Computed values

revTPSS run on Hf2TiS6 (P-3m1), -2% isotropic strain within the (0001) plane finished: computed direct band gap = 0.574 eV